Within DFT (r2SCAN), Al5 Cu1 Fe4 [P4/m, No. 83] is found to have a K0 of 135 GPa.